Simulation summary

When monoclinic Ni₃FeV₄Te₈ (space group Pm) (double counting: fixed, bands: pbesol, kelvin: 600) is calculated with PBEsol+DMFT at 600 K with a fixed double counting, paramagnetic, the DMFT gap in the paramagnetic phase is 0.0 eV, the m*/m_band (DMFT) is 2.20, the linear specific-heat coefficient γ (DMFT, per f.u.) is 87.0 mJ/(mol K²), the largest long-time local moment (z component, paramagnetic DMFT) is 1.50 Bohr magnetons and the largest instantaneous local magnetic moment along one axis from DMFT is 2.21 Bohr magnetons.